Simulation summary

r2SCAN+rVV10 predicts that Zr₂AsS₂ (space group #166) has an E above hull of 78 meV per atom, an atomisation energy per atom of 5.81 eV per atom, a D(E_F) of 0.42 per eV per atom, a Sommerfeld parameter γ from the bare DOS at E_F of 4.95 mJ/(mol K²) and a mass per unit volume of 4.89 g/cc.

DFT-r2SCAN predicts that ZrTaMoIr (space group F-43m) has an E above hull of 45 meV per atom, an atomisation energy per atom of 7.15 eV per atom, a D(E_F) of 0.26 per eV per atom, a Sommerfeld parameter γ from the bare DOS at E_F of 2.40 mJ/(mol K²), a mass per unit volume of 13.69 g/cc and a DFT+SOC formation energy of -0.559 eV per atom.

r2SCAN+rVV10 predicts that Y₅SnTe₅ (space group #12) has an E above hull of 0.0 meV per atom, an atomisation energy per atom of 4.99 eV per atom, a D(E_F) of 0.22 per eV per atom, a Sommerfeld parameter γ from the bare DOS at E_F of 5.6 mJ/(mol K²), a mass per unit volume of 5.74 g/cc and a DFT+SOC formation energy of -1.553 eV per atom.

DFT-r2SCAN predicts that Sr₂Ga₇Ge (space group #115) has an E above hull of 25 meV per atom, an atomisation energy per atom of 3.18 eV per atom, a D(E_F) of 0.20 per eV per atom, a Sommerfeld parameter γ from the bare DOS at E_F of 4.7 mJ/(mol K²) and a mass per unit volume of 5.76 g/cc.

DFT-r2SCAN gives Ba₅In₂Sb (space group #140) an E above hull of 16 meV per atom, an atomisation energy per atom of 2.91 eV per atom, a D(E_F) of 0.54 per eV per atom, a Sommerfeld parameter γ from the bare DOS at E_F of 10.08 mJ/(mol K²), a mass per unit volume of 4.94 g/cc and a DFT+SOC formation energy of -0.722 eV per atom.

DFT-r2SCAN gives Pd6Au5Te (space group Immm) an E above hull of 14 meV per atom, an atomisation energy per atom of 3.82 eV per atom, a D(E_F) of 0.33 per eV per atom, a Sommerfeld parameter γ from the bare DOS at E_F of 9.2 mJ/(mol K²), a mass per unit volume of 14.53 g/cc and a DFT+SOC formation energy of -0.153 eV per atom.

DFT-r2SCAN predicts that YZrPd₆ (space group #123) has an E above hull of 0.0 meV per atom, an atomisation energy per atom of 5.18 eV per atom, a D(E_F) of 0.19 per eV per atom, a Sommerfeld parameter γ from the bare DOS at E_F of 3.52 mJ/(mol K²) and a mass per unit volume of 10.27 g/cc.

In the lab, AgInSe2 (I-42d) shows a cohesive energy of 3.122 eV per atom (heat of atomization). In the lab, AgInSe2 (chalcopyrite, I-42d) shows a density of 5.81 g/cm³ (X-ray). r2SCAN+rVV10 predicts that AgInSe₂ (space group #160) has an E above hull of 84 meV per atom, an atomisation energy per atom of 3.22 eV per atom, a D(E_F) of 0.18 per eV per atom, a Sommerfeld parameter γ from the bare DOS at E_F of 1.72 mJ/(mol K²) and a mass per unit volume of 5.69 g/cc.

DFT-r2SCAN gives V₄CrRu₅ (space group #123) an E above hull of 37 meV per atom, an atomisation energy per atom of 5.61 eV per atom, a D(E_F) of 0.82 per eV per atom, a Sommerfeld parameter γ from the bare DOS at E_F of 19.4 mJ/(mol K²) and a mass per unit volume of 9.32 g/cc.

DFT-r2SCAN predicts that Sc₃Cu₂Ag (space group #123) has an E above hull of 2 meV per atom, an atomisation energy per atom of 4.06 eV per atom, a D(E_F) of 0.66 per eV per atom, a Sommerfeld parameter γ from the bare DOS at E_F of 9.30 mJ/(mol K²) and a mass per unit volume of 5.71 g/cc.

DFT-r2SCAN predicts that CrNi₁₅Cu₄ (space group #123) has an E above hull of 47 meV per atom, an atomisation energy per atom of 4.40 eV per atom, a D(E_F) of 0.89 per eV per atom, a Sommerfeld parameter γ from the bare DOS at E_F of 41.8 mJ/(mol K²) and a mass per unit volume of 9.17 g/cc.

DFT-r2SCAN predicts that Pd₂Pt₃Cu₃ (space group #12) has an E above hull of 34 meV per atom, an atomisation energy per atom of 4.72 eV per atom, a D(E_F) of 0.82 per eV per atom, a Sommerfeld parameter γ from the bare DOS at E_F of 15.52 mJ/(mol K²), a mass per unit volume of 14.71 g/cc and a DFT+SOC formation energy of -0.105 eV per atom.

DFT-r2SCAN predicts that Tl₃RuO₇ (space group #55) has an E above hull of 0.0 meV per atom, an atomisation energy per atom of 3.84 eV per atom, a D(E_F) of 0.07 per eV per atom, a Sommerfeld parameter γ from the bare DOS at E_F of 1.9 mJ/(mol K²), a mass per unit volume of 9.47 g/cc and a DFT+SOC formation energy of -0.859 eV per atom.

DFT-r2SCAN predicts that ScCoNiSi2 (space group I-4m2) has an E above hull of 1 meV per atom, an atomisation energy per atom of 5.31 eV per atom, a D(E_F) of 0.42 per eV per atom, a Sommerfeld parameter γ from the bare DOS at E_F of 4.95 mJ/(mol K²) and a mass per unit volume of 5.32 g/cc.

DFT-r2SCAN predicts that MgCoRhSn (space group #216) has an E above hull of 60 meV per atom, an atomisation energy per atom of 4.11 eV per atom, a D(E_F) of 0.25 per eV per atom, a Sommerfeld parameter γ from the bare DOS at E_F of 2.36 mJ/(mol K²), a mass per unit volume of 8.37 g/cc and a DFT+SOC formation energy of -0.324 eV per atom.

DFT-r2SCAN predicts that Sc₅NbRu₆ (space group #71) has an E above hull of 0.0 meV per atom, an atomisation energy per atom of 5.97 eV per atom, a D(E_F) of 0.56 per eV per atom, a Sommerfeld parameter γ from the bare DOS at E_F of 15.8 mJ/(mol K²) and a mass per unit volume of 7.92 g/cc.

DFT-r2SCAN predicts that SrIr₂In₅ (space group #71) has an E above hull of 23 meV per atom, an atomisation energy per atom of 3.90 eV per atom, a D(E_F) of 0.46 per eV per atom, a Sommerfeld parameter γ from the bare DOS at E_F of 8.72 mJ/(mol K²), a mass per unit volume of 9.27 g/cc and a DFT+SOC formation energy of -0.385 eV per atom.

DFT-r2SCAN predicts that CaCoPtGe₂ (space group #119) has an E above hull of 7 meV per atom, an atomisation energy per atom of 4.67 eV per atom, a D(E_F) of 0.34 per eV per atom, a Sommerfeld parameter γ from the bare DOS at E_F of 4.05 mJ/(mol K²), a mass per unit volume of 8.26 g/cc and a DFT+SOC formation energy of -0.614 eV per atom.

r2SCAN+U predicts that Sr₅BiNi₂O₁₀ (space group #139) has an E above hull of 66 meV per atom, a D(E_F) of 0.15 per eV per atom, a Sommerfeld parameter γ from the bare DOS at E_F of 6.3 mJ/(mol K²), a mass per unit volume of 6.16 g/cc and a DFT+SOC formation energy of -2.190 eV per atom.

r2SCAN+U gives K3LiMn2Cl9 (space group P-3m1) an E above hull of 18 meV per atom, a D(E_F) of 0.14 per eV per atom, a Sommerfeld parameter γ from the bare DOS at E_F of 4.8 mJ/(mol K²) and a mass per unit volume of 2.53 g/cc.

DFT-r2SCAN gives Ta₅VW₆ (space group #71) an E above hull of 51 meV per atom, an atomisation energy per atom of 7.76 eV per atom, a D(E_F) of 0.78 per eV per atom, a Sommerfeld parameter γ from the bare DOS at E_F of 22.0 mJ/(mol K²), a mass per unit volume of 17.34 g/cc and a DFT+SOC formation energy of -0.068 eV per atom.

DFT-r2SCAN predicts that Y₃Co₂Ga₉ (space group #71) has an E above hull of 30 meV per atom, an atomisation energy per atom of 3.93 eV per atom, a D(E_F) of 0.19 per eV per atom, a Sommerfeld parameter γ from the bare DOS at E_F of 6.3 mJ/(mol K²) and a mass per unit volume of 7.00 g/cc.

DFT-r2SCAN predicts that PdCu₄ (space group #84) has an E above hull of 14 meV per atom, an atomisation energy per atom of 4.00 eV per atom, a D(E_F) of 0.30 per eV per atom, a Sommerfeld parameter γ from the bare DOS at E_F of 3.55 mJ/(mol K²) and a mass per unit volume of 9.80 g/cc.

DFT-r2SCAN gives Sc₃RuPd₂ (space group #123) an E above hull of 7 meV per atom, an atomisation energy per atom of 5.29 eV per atom, a D(E_F) of 0.53 per eV per atom, a Sommerfeld parameter γ from the bare DOS at E_F of 7.50 mJ/(mol K²) and a mass per unit volume of 7.19 g/cc.

r2SCAN+rVV10 gives TaSeS (space group P3m1) an E above hull of 33 meV per atom, an atomisation energy per atom of 5.75 eV per atom, a D(E_F) of 0.52 per eV per atom, a Sommerfeld parameter γ from the bare DOS at E_F of 3.69 mJ/(mol K²), a mass per unit volume of 7.79 g/cc and a DFT+SOC formation energy of -1.040 eV per atom.

DFT-r2SCAN predicts that PdP4 (space group C2/c) has an E above hull of 119 meV per atom, an atomisation energy per atom of 3.71 eV per atom, a D(E_F) of 0.47 per eV per atom, a Sommerfeld parameter γ from the bare DOS at E_F of 5.55 mJ/(mol K²) and a mass per unit volume of 4.42 g/cc.

DFT-r2SCAN predicts that Hf3NiPd2GaAl2 (space group Amm2) has an E above hull of 10 meV per atom, an atomisation energy per atom of 5.39 eV per atom, a D(E_F) of 0.24 per eV per atom, a Sommerfeld parameter γ from the bare DOS at E_F of 5.04 mJ/(mol K²), a mass per unit volume of 10.34 g/cc and a DFT+SOC formation energy of -0.728 eV per atom.

DFT-r2SCAN gives Rh₅AgZn₆ (space group #71) an E above hull of 0.0 meV per atom, an atomisation energy per atom of 3.66 eV per atom, a D(E_F) of 0.38 per eV per atom, a Sommerfeld parameter γ from the bare DOS at E_F of 10.8 mJ/(mol K²) and a mass per unit volume of 10.35 g/cc.

DFT-r2SCAN gives Li₂Pd₄HgPb (space group #166) an E above hull of 17 meV per atom, an atomisation energy per atom of 3.25 eV per atom, a D(E_F) of 0.41 per eV per atom, a Sommerfeld parameter γ from the bare DOS at E_F of 7.76 mJ/(mol K²), a mass per unit volume of 10.86 g/cc and a DFT+SOC formation energy of -0.402 eV per atom.

DFT-r2SCAN predicts that VPd₆Sn (space group #123) has an E above hull of 3 meV per atom, an atomisation energy per atom of 4.45 eV per atom, a D(E_F) of 0.39 per eV per atom, a Sommerfeld parameter γ from the bare DOS at E_F of 7.36 mJ/(mol K²), a mass per unit volume of 10.96 g/cc and a DFT+SOC formation energy of -0.382 eV per atom.

DFT-r2SCAN predicts that La₂Rh (space group #62) has an E above hull of 4 meV per atom, an atomisation energy per atom of 5.05 eV per atom, a D(E_F) of 0.80 per eV per atom, a Sommerfeld parameter γ from the bare DOS at E_F of 5.67 mJ/(mol K²) and a mass per unit volume of 7.41 g/cc.

DFT-r2SCAN gives AgIn₄Ga₂ (space group #9) an E above hull of 66 meV per atom, an atomisation energy per atom of 2.55 eV per atom, a D(E_F) of 0.36 per eV per atom, a Sommerfeld parameter γ from the bare DOS at E_F of 5.95 mJ/(mol K²) and a mass per unit volume of 7.02 g/cc.